Computed values

r2SCAN meta-GGA run on TiRuRhAl [F-43m], at 300 K finished: cubic anharmonicity of the forces at classical thermal amplitudes as a percentage of the harmonic term = 10, 4ph percentage of the scattering rate of heat-carrying modes = 4, tunnelling contribution as a percentage of thermal conductivity = 0.00
r2SCAN meta-GGA run on TmBi2O4I [P4/mmm], at 600 K finished: cubic anharmonicity of the forces at classical thermal amplitudes as a percentage of the harmonic term = 22, 4ph percentage of the scattering rate of heat-carrying modes = 16, tunnelling contribution as a percentage of thermal conductivity = 13
r2SCAN+U run on CuFe5O8 [F-43m], at 300 K finished: cubic anharmonicity of the forces at classical thermal amplitudes as a percentage of the harmonic term = 18, 4ph percentage of the scattering rate of heat-carrying modes = 9, tunnelling contribution as a percentage of thermal conductivity = 5
r2SCAN+rVV10 run on RbHoS2 [R-3m], at 300 K finished: cubic anharmonicity of the forces at classical thermal amplitudes as a percentage of the harmonic term = 20, 4ph percentage of the scattering rate of heat-carrying modes = 11, tunnelling contribution as a percentage of thermal conductivity = 2
r2SCAN meta-GGA run on SrGaH5 [Pnma], at 300 K finished: cubic anharmonicity of the forces at classical thermal amplitudes as a percentage of the harmonic term = 22
r2SCAN meta-GGA run on orthorhombic bismuth orthovanadate, at 300 K finished: cubic anharmonicity of the forces at classical thermal amplitudes as a percentage of the harmonic term = 14, 4ph percentage of the scattering rate of heat-carrying modes = 22, tunnelling contribution as a percentage of thermal conductivity = 40
r2SCAN+rVV10 run on CsErCdTe3 [Cmcm], at 300 K finished: cubic anharmonicity of the forces at classical thermal amplitudes as a percentage of the harmonic term = 22, 4ph percentage of the scattering rate of heat-carrying modes = 13, tunnelling contribution as a percentage of thermal conductivity = 7
r2SCAN+rVV10 run on PtTe2F [C2/m], at 300 K finished: cubic anharmonicity of the forces at classical thermal amplitudes as a percentage of the harmonic term = 18, 4ph percentage of the scattering rate of heat-carrying modes = 8, tunnelling contribution as a percentage of thermal conductivity = 2
r2SCAN meta-GGA run on BaHgO2 [R-3m], at 600 K finished: cubic anharmonicity of the forces at classical thermal amplitudes as a percentage of the harmonic term = 29, 4ph percentage of the scattering rate of heat-carrying modes = 23, tunnelling contribution as a percentage of thermal conductivity = 5
r2SCAN meta-GGA run on Sr2Bi2O5 [Pnma], at 600 K finished: cubic anharmonicity of the forces at classical thermal amplitudes as a percentage of the harmonic term = 27, 4ph percentage of the scattering rate of heat-carrying modes = 12, tunnelling contribution as a percentage of thermal conductivity = 22
r2SCAN+rVV10 run on Ba2WS5 [I4mm], at 300 K finished: cubic anharmonicity of the forces at classical thermal amplitudes as a percentage of the harmonic term = 18, 4ph percentage of the scattering rate of heat-carrying modes = 12, tunnelling contribution as a percentage of thermal conductivity = 12
r2SCAN+U run on Mg14ZnNiO16 [P4/mmm], at 300 K finished: cubic anharmonicity of the forces at classical thermal amplitudes as a percentage of the harmonic term = 13, 4ph percentage of the scattering rate of heat-carrying modes = 5
r2SCAN meta-GGA run on Dy3Au3Sb4 [I-43d], at 300 K finished: cubic anharmonicity of the forces at classical thermal amplitudes as a percentage of the harmonic term = 20, 4ph percentage of the scattering rate of heat-carrying modes = 5, tunnelling contribution as a percentage of thermal conductivity = 9
r2SCAN+rVV10 run on BaP3 [P21/c], at 300 K finished: cubic anharmonicity of the forces at classical thermal amplitudes as a percentage of the harmonic term = 20, 4ph percentage of the scattering rate of heat-carrying modes = 7, tunnelling contribution as a percentage of thermal conductivity = 7
r2SCAN+rVV10 run on BaSr2S3 [P-3m1], at 600 K finished: cubic anharmonicity of the forces at classical thermal amplitudes as a percentage of the harmonic term = 26, 4ph percentage of the scattering rate of heat-carrying modes = 12, tunnelling contribution as a percentage of thermal conductivity = 5
r2SCAN meta-GGA run on Sr2InGaO5 [Cmc21], at 300 K finished: cubic anharmonicity of the forces at classical thermal amplitudes as a percentage of the harmonic term = 18, 4ph percentage of the scattering rate of heat-carrying modes = 8, tunnelling contribution as a percentage of thermal conductivity = 7